DFT results

Calculations on monoclinic sodium azide with r²SCAN yield a phonon contribution to the Helmholtz free energy (T = 50 K) of 96 meV per atom, a phonon contribution to the Helmholtz free energy (T = 100 K) of 94 meV per atom, a phonon contribution to the Helmholtz free energy (T = 200 K) of 81 meV per atom, a phonon contribution to the Helmholtz free energy (T = 298 K) of 61 meV per atom, a phonon contribution to the Helmholtz free energy (T = 600 K) of -33 meV per atom and a phonon contribution to the Helmholtz free energy (T = 1000 K) of -209 meV per atom.
Calculations on monoclinic Rb3KTl2Cl6 [C2/m] with r2SCAN+rVV10 yield a phonon contribution to the Helmholtz free energy (T = 50 K) of 15 meV per atom, a phonon contribution to the Helmholtz free energy (T = 100 K) of 6 meV per atom, a phonon contribution to the Helmholtz free energy (T = 200 K) of -27 meV per atom, a phonon contribution to the Helmholtz free energy (T = 298 K) of -71 meV per atom, a phonon contribution to the Helmholtz free energy (T = 600 K) of -253 meV per atom and a phonon contribution to the Helmholtz free energy (T = 1000 K) of -554 meV per atom.
With r²SCAN, we obtain for tetragonal Nb4NiP [P4/mcc] a phonon contribution to the Helmholtz free energy (T = 50 K) of 38 meV per atom, a phonon contribution to the Helmholtz free energy (T = 100 K) of 36 meV per atom, a phonon contribution to the Helmholtz free energy (T = 200 K) of 21 meV per atom, a phonon contribution to the Helmholtz free energy (T = 298 K) of -3 meV per atom, a phonon contribution to the Helmholtz free energy (T = 600 K) of -120 meV per atom and a phonon contribution to the Helmholtz free energy (T = 1000 K) of -334 meV per atom.
Calculations on B20 cobalt monosilicide [P213] with r²SCAN yield a phonon contribution to the Helmholtz free energy (T = 50 K) of 54 meV per atom, a phonon contribution to the Helmholtz free energy (T = 100 K) of 53 meV per atom, a phonon contribution to the Helmholtz free energy (T = 200 K) of 45 meV per atom, a phonon contribution to the Helmholtz free energy (T = 298 K) of 29 meV per atom, a phonon contribution to the Helmholtz free energy (T = 600 K) of -61 meV per atom and a phonon contribution to the Helmholtz free energy (T = 1000 K) of -238 meV per atom.
With r2SCAN+rVV10, we obtain for tetragonal CaAl2Te4 [P4/nbm] a phonon contribution to the Helmholtz free energy (T = 50 K) of 27 meV per atom, a phonon contribution to the Helmholtz free energy (T = 100 K) of 21 meV per atom, a phonon contribution to the Helmholtz free energy (T = 200 K) of -3 meV per atom, a phonon contribution to the Helmholtz free energy (T = 298 K) of -39 meV per atom, a phonon contribution to the Helmholtz free energy (T = 600 K) of -190 meV per atom and a phonon contribution to the Helmholtz free energy (T = 1000 K) of -450 meV per atom.
With r²SCAN, we obtain for tetragonal Zr4CuP [P4/mcc] a phonon contribution to the Helmholtz free energy (T = 50 K) of 31 meV per atom, a phonon contribution to the Helmholtz free energy (T = 100 K) of 28 meV per atom, a phonon contribution to the Helmholtz free energy (T = 200 K) of 10 meV per atom, a phonon contribution to the Helmholtz free energy (T = 298 K) of -18 meV per atom, a phonon contribution to the Helmholtz free energy (T = 600 K) of -149 meV per atom and a phonon contribution to the Helmholtz free energy (T = 1000 K) of -381 meV per atom.
With r²SCAN, we obtain for Ba2PrSbO6 [R-3] a phonon contribution to the Helmholtz free energy (T = 50 K) of 52 meV per atom, a phonon contribution to the Helmholtz free energy (T = 100 K) of 49 meV per atom, a phonon contribution to the Helmholtz free energy (T = 200 K) of 34 meV per atom, a phonon contribution to the Helmholtz free energy (T = 298 K) of 11 meV per atom, a phonon contribution to the Helmholtz free energy (T = 600 K) of -99 meV per atom and a phonon contribution to the Helmholtz free energy (T = 1000 K) of -301 meV per atom.
Calculations on hexagonal NbAu2 [P6/mmm] with r²SCAN yield a phonon contribution to the Helmholtz free energy (T = 50 K) of 23 meV per atom, a phonon contribution to the Helmholtz free energy (T = 100 K) of 17 meV per atom, a phonon contribution to the Helmholtz free energy (T = 200 K) of -7 meV per atom, a phonon contribution to the Helmholtz free energy (T = 298 K) of -43 meV per atom, a phonon contribution to the Helmholtz free energy (T = 600 K) of -196 meV per atom and a phonon contribution to the Helmholtz free energy (T = 1000 K) of -460 meV per atom.
Calculations on tetragonal BaCo2V2O8 (barium cobalt vanadate) [I41/acd] with r2SCAN+U yield a phonon contribution to the Helmholtz free energy (T = 50 K) of 68 meV per atom, a phonon contribution to the Helmholtz free energy (T = 100 K) of 66 meV per atom, a phonon contribution to the Helmholtz free energy (T = 200 K) of 56 meV per atom, a phonon contribution to the Helmholtz free energy (T = 298 K) of 39 meV per atom, a phonon contribution to the Helmholtz free energy (T = 600 K) of -50 meV per atom and a phonon contribution to the Helmholtz free energy (T = 1000 K) of -222 meV per atom.
With r2SCAN+U, we obtain for HoMnO3 [Pnma] a phonon contribution to the Helmholtz free energy (T = 50 K) of 63 meV per atom, a phonon contribution to the Helmholtz free energy (T = 100 K) of 61 meV per atom, a phonon contribution to the Helmholtz free energy (T = 200 K) of 52 meV per atom, a phonon contribution to the Helmholtz free energy (T = 298 K) of 35 meV per atom, a phonon contribution to the Helmholtz free energy (T = 600 K) of -53 meV per atom and a phonon contribution to the Helmholtz free energy (T = 1000 K) of -226 meV per atom.
Calculations on ZnAl2Se4 [Fd-3m] with r²SCAN yield a phonon contribution to the Helmholtz free energy (T = 50 K) of 34 meV per atom, a phonon contribution to the Helmholtz free energy (T = 100 K) of 31 meV per atom, a phonon contribution to the Helmholtz free energy (T = 200 K) of 14 meV per atom, a phonon contribution to the Helmholtz free energy (T = 298 K) of -13 meV per atom, a phonon contribution to the Helmholtz free energy (T = 600 K) of -140 meV per atom and a phonon contribution to the Helmholtz free energy (T = 1000 K) of -366 meV per atom.
With r²SCAN, we obtain for L10 iron palladium [P4/mmm] a phonon contribution to the Helmholtz free energy (T = 50 K) of 30 meV per atom, a phonon contribution to the Helmholtz free energy (T = 100 K) of 27 meV per atom, a phonon contribution to the Helmholtz free energy (T = 200 K) of 8 meV per atom, a phonon contribution to the Helmholtz free energy (T = 298 K) of -21 meV per atom, a phonon contribution to the Helmholtz free energy (T = 600 K) of -154 meV per atom and a phonon contribution to the Helmholtz free energy (T = 1000 K) of -390 meV per atom.